DFT results

Compound & Space group & System & Theory & Remark & Enthalpy of dissolution of the solute from its elemental form [eV] \\
\hline
TiAl3 & I4/mmm & dilute Cu solute & r2SCAN & it replaces Al; with a chemical potential of -0.34 eV for the replaced atom & -0.23 \\
orthorhombic ordered TiGe$_{1.5}$Si$_{0.5}$ & #20 & isolated V impurity & r2SCAN & it replaces Ti; with a chemical potential of -1.33 eV for the replaced atom & -0.63 \\
rock-salt scandium monoselenide & - & isolated Si impurity & r2SCAN & it replaces Se; with a chemical potential of -3.57 eV for the replaced atom & -2.34 \\
monoclinic CaGa$_4$ & #12 & isolated Cu impurity & r2SCAN & it replaces Ga; with a chemical potential of -0.17 eV for the replaced atom & -0.33 \\
monoclinic V$_5$Se$_4$ & #12 & isolated Sn impurity & r2SCAN & it replaces Se; with a chemical potential of -2.12 eV for the replaced atom & 0.64 \\
hexagonal Sc$_3$CoGa$_5$ & #189 & isolated Zr impurity & r2SCAN & it replaces Sc; with a chemical potential of -1.4 eV for the replaced atom & -1.48 \\
ScNiSn & P-62m & dilute Mn solute & r2SCAN & it replaces Sc; with a chemical potential of -1.41 eV for the replaced atom & 0.36 \\
PrRhIn5 & P4/mmm & dilute V solute & r2SCAN & it replaces Rh; with a chemical potential of -1.67 eV for the replaced atom & 0.36 \\
orthorhombic YbPdIn$_2$ & #63 & isolated Ni impurity & r2SCAN & it replaces Pd; with a chemical potential of -1.17 eV for the replaced atom & -0.14 \\